Within r²SCAN+U+rVV10, the (1 0 0) surface plane of murdochite-type MnNi6O8 in Fm-3m, no. 225 is found to have a semilocal electron affinity χ = E_vac − EC of 3.59 eV and a surface IE (semilocal DFT) of 5.91 eV. Within HSE06, orthorhombic ZnSnBaSb2 in Cmc2_1, no. 36 (at 2 gigapascals) is found to have a volume of 30 Å^3/atom. Negative charge carriers (e⁻) in tetragonal Sr4SeS3 in P4/mmm, no. 123 was studied in HSE06+SOC, where its thermopower at 600 K for a doping level of 1e+18 cm⁻³ equals -581 μV K⁻¹, its thermopower at 600 K for a doping level of 1e+19 cm⁻³ equals -384 μV K⁻¹, its thermopower at 600 K for a doping level of 1e+20 cm⁻³ equals -195 μV K⁻¹ and its thermopower at 600 K for a doping level of 1e+21 cm⁻³ equals -56 μV K⁻¹. Within r²SCAN+rVV10, cubic Bi3Sr4 in I-43d, no. 220 is found to have a lightness (L*) of 65, an a* of -8, a b* value of -6 and a C* (CIELAB color) of 10. Within r2SCAN, Cu6GaSn in Pmm2 is found to have a volume of 13 Å^3/atom. monoclinic KCu3O10As2 in C2/m, no. 12 was studied in r2SCAN (remark: has imaginary modes; may be too low, without LO-TO splitting), where its phonon cut-off frequency ν_max equals 875 cm^-1. Cs2NiIrO6 in P-3m1 was studied in r²SCAN+U, where its separation of the two highest valence bands in the VBM spin channel equals 0.00 eV. Within r²SCAN+rVV10, triclinic (C4H10N2)(C6H6O2) in P-1, no. 2 (remark: without LO-TO splitting) is found to have a highest optical phonon frequency at Γ of 3445 cm^-1. monoclinic CrGdBr6 in C2, no. 5 was studied in r²SCAN+U+rVV10, where its Js equals 0.19 T. Within r2SCAN, LiAsP2S6 in R3 is found to have an enthalpy of formation of -0.5 eV per atom. triclinic C18H16N14O2Zn in P-1, no. 2 was studied in r²SCAN and r²SCAN+rVV10, where its static εr equals 4. Ca8P5Cl in I-4 was studied in HSE06, where its theoretical electronic band gap equals 2.4 eV. Within r²SCAN+rVV10 with HSE06 band edges, the BaAgP(10-10) [P6_3/mmc]/InGaAs2(100) [P-4m2] [zincblende (110)] interface is found to have a hole barrier from BaAgP into InGaAs2 of 0.67 eV and an electron barrier from InGaAs2 into BaAgP of 0.85 eV. Within r2SCAN, orthorhombic AgCu3La2 in Fmmm, no. 69 is found to have an unscreened plasma energy of the conduction electrons of 4.67 eV, a minimum Drude plasma frequency over polarization directions of 3.94 eV, a position of the lowest plasmon resonance of 11.37 eV, a plasmonic figure of merit −ε′/ε″ at 633 nm of 1.6, a solar absorptance of an opaque sample of 32 % and a daylight transmittance of a 10 nm film of 50 %. Within PBEsol, Nb2Mo5 in I4/mmm is found to have a volume of 16 Å^3/atom. triclinic SrC2O4·H2O in P-1, no. 2 was studied in HSE06, where its ion-clamped dielectric constant equals 2.31, its index of refraction (n) equals 1.52, its birefringence Δn equals 0.156, its below-gap reflectance equals 0.043 and its αe equals 8.92 Å³ per formula unit. Within HSE06, Hf2La2O7 pyrochlore is found to have a volume of 14 Å^3/atom. Within r²SCAN+U, monoclinic FeCoF4 in P2_1/c, no. 14 is found to have an antiferromagnetic-to-paramagnetic transition temperature of 47 K, a mean-field transition temperature TMF of 64 K, a Weiss temperature θW of -69 K, a magnon energy bandwidth of 11 meV, a maximum spin-wave velocity of 3.5 km s⁻¹ and a lowest spin-wave speed c_min of 2.3 km s⁻¹. BaAgAuTe2 in Cmme was studied in r²SCAN+rVV10, where its Bader volume averaged over Ag sites equals 21.1 Å3, its Bader volume averaged over Ba sites equals 28.5 Å3, its Bader volume averaged over Au sites equals 26.3 Å3 and its Bader volume averaged over Te sites equals 36.3 Å3. Within r2SCAN, the (1 1 0) surface plane of tetragonal Y2VO8P in I-4m2, no. 119 (terminated by 2 O, with YV beneath, from the bulk band edges) is found to have an E_vac − E_VBM of 8.1 eV. rhombohedral In2YNaCl6 in R3, no. 146 was studied in PBEsol, where its lowest optical-branch frequency at the BZ center (negative for an imaginary mode) equals 41.59 cm^-1. Within r²SCAN+rVV10, the holmium arsenide (100) [Fm-3m]/phosphorus(010) [Cmce] interface is found to have a shortest nearest-neighbour distance across the interface of 3.17 angstrom and an interface dipole (ID) of -0.38 eV. orthorhombic Sn3Ba2Sb6 in Pnma, no. 62 was studied in r²SCAN+rVV10, where its shear modulus equals 21.8 GPa, its E-modulus equals 53.8 GPa, its ν equals 0.23, its crystal density equals 6.11 g/cc, its bulk modulus −V(∂P/∂V) equals 32.3 GPa and its universal anisotropy index A^U equals 0.40. monoclinic RbSiH3 in P2_1/m, no. 11 was studied in r2SCAN, where its electron m* at 17° relative to [10−1] equals 0.44 m0, its me*[010] equals 0.78 m0 and its electron m* at 5° relative to [101] equals 1.4 m0.